Simulation summary

formula	symmetry	theory	result
PbMn3	P6_3/mmc, No. 194	DFT-PBEsol	C13 97.18 GPa; C33 270.5 GPa; C44 60.93 GPa; maximum local spin moment 1.605 Bohr magnetons; Hill-averaged Poisson ratio 0.309; polycrystalline longitudinal sound velocity 4.376 km s⁻¹
YCoF6	R-3	DFT-PBEsol	C13 5.15 GPa; C33 47.87 GPa; C44 18.08 GPa; maximum local spin moment 3.109 Bohr magnetons; Hill-averaged Poisson ratio -0.164; polycrystalline longitudinal sound velocity 2.913 km s⁻¹
La2H2ClI3	P3m1, No. 156	rVV10	C13 10.93 GPa; C33 32.25 GPa; C44 8.44 GPa; Hill-averaged Poisson ratio 0.255
B5N4Sb	I-4	DFT-PBEsol	C13 136.7 GPa; C33 495.0 GPa; C44 246.2 GPa; Hill-averaged Poisson ratio 0.170; hardness (Vickers, empirical estimate) 31.28 GPa; polycrystalline longitudinal sound velocity 10.32 km s⁻¹
Ni6AgSb	P-6m2	DFT-PBEsol	C13 135.2 GPa; C33 321.2 GPa; C44 55.01 GPa; maximum local spin moment 0.163 Bohr magnetons; Hill-averaged Poisson ratio 0.354; polycrystalline longitudinal sound velocity 5.238 km s⁻¹
Al7P6As	R3m, No. 160	DFT-PBEsol	C13 45.73 GPa; C33 162.4 GPa; C44 39.44 GPa; Hill-averaged Poisson ratio 0.275; hardness (Vickers, empirical estimate) 6.759 GPa; polycrystalline longitudinal sound velocity 7.501 km s⁻¹
CuNiMo	I4mm, No. 107	DFT-HSE06	C13 153.5 GPa; C33 272.6 GPa; C44 128.2 GPa; Hill-averaged Poisson ratio 0.309; polycrystalline longitudinal sound velocity 5.824 km s⁻¹; speed of sound (shear waves, polycrystal) 3.064 km s⁻¹
VMoC2	R3m	HSE12s	C13 231.8 GPa; C33 754.2 GPa; C44 231.7 GPa; Hill-averaged Poisson ratio 0.237; polycrystalline longitudinal sound velocity 9.593 km s⁻¹; speed of sound (shear waves, polycrystal) 5.629 km s⁻¹